Crystal, Symmetry, Theory, Result
Ag2Ta3TeS6, Amm2, r²SCAN, states at the Fermi level per eV per atom of its element (Ag 4d) 0.033; states at the Fermi level per eV per atom of its element (Ta 5d) 0.74; states at the Fermi level per eV per atom of its element (Te 5s) 0.045; states at the Fermi level per eV per atom of its element (Te 5p) 0.19; states at the Fermi level per eV per atom of its element (S 3p) 0.095
Sc3RhC4, #12, r²SCAN, states at the Fermi level per eV per atom of its element (Sc 3d) 0.21; states at the Fermi level per eV per atom of its element (Rh 4d) 0.24; states at the Fermi level per eV per atom of its element (C 2p) 0.14
TlNi(SO4)2, C2/m, r²SCAN+U, states at the Fermi level per eV per atom of its element (Tl 6s) 0.038; states at the Fermi level per eV per atom of its element (Tl 6p) 0.003; states at the Fermi level per eV per atom of its element (Ni 3d) 0.12; states at the Fermi level per eV per atom of its element (S 3p) 0.001; states at the Fermi level per eV per atom of its element (O 2p) 0.10
Ba2YS3, #12, r²SCAN+rVV10, states at the Fermi level per eV per atom of its element (Ba 5d) 0.50; states at the Fermi level per eV per atom of its element (Y 4d) 0.56; states at the Fermi level per eV per atom of its element (S 3p) 0.039
SrIrGa, #187, r²SCAN, states at the Fermi level per eV per atom of its element (Sr 4d) 0.22; states at the Fermi level per eV per atom of its element (Ir 5d) 0.39; states at the Fermi level per eV per atom of its element (Ga 4s) 0.049; states at the Fermi level per eV per atom of its element (Ga 4p) 0.36
BaRh2Si2, #14, r²SCAN, states at the Fermi level per eV per atom of its element (Ba 5d) 0.35; states at the Fermi level per eV per atom of its element (Rh 4d) 0.27; states at the Fermi level per eV per atom of its element (Si 3p) 0.25
Nb4AuSiC2, P-6m2, r²SCAN, states at the Fermi level per eV per atom of its element (Nb 4d) 0.61; states at the Fermi level per eV per atom of its element (Au 5d) 0.22; states at the Fermi level per eV per atom of its element (Si 3p) 0.47; states at the Fermi level per eV per atom of its element (C 2p) 0.15
Ta4Nb4Pd, #139, r²SCAN, states at the Fermi level per eV per atom of its element (Ta 5d) 0.66; states at the Fermi level per eV per atom of its element (Nb 4d) 0.73; states at the Fermi level per eV per atom of its element (Pd 4d) 0.14
CuIn3Sn, #12, r²SCAN, states at the Fermi level per eV per atom of its element (Cu 3d) 0.081; states at the Fermi level per eV per atom of its element (In 5s) 0.096; states at the Fermi level per eV per atom of its element (In 5p) 0.29; states at the Fermi level per eV per atom of its element (Sn 5s) 0.087; states at the Fermi level per eV per atom of its element (Sn 5p) 0.39
BaPdScS3, #63, r²SCAN, states at the Fermi level per eV per atom of its element (Ba 5d) 0.11; states at the Fermi level per eV per atom of its element (Pd 4d) 1.43; states at the Fermi level per eV per atom of its element (Sc 3d) 0.19; states at the Fermi level per eV per atom of its element (S 3p) 0.57
Cu5SiSb, P4/mmm, r²SCAN, states at the Fermi level per eV per atom of its element (Cu 3d) 0.089; states at the Fermi level per eV per atom of its element (Si 3p) 0.43; states at the Fermi level per eV per atom of its element (Sb 5s) 0.045; states at the Fermi level per eV per atom of its element (Sb 5p) 0.34
MnRuRhAl, F-43m, r²SCAN, states at the Fermi level per eV per atom of its element (Mn 3d) 0.45; states at the Fermi level per eV per atom of its element (Ru 4d) 0.77; states at the Fermi level per eV per atom of its element (Rh 4d) 0.43; states at the Fermi level per eV per atom of its element (Al 3p) 0.11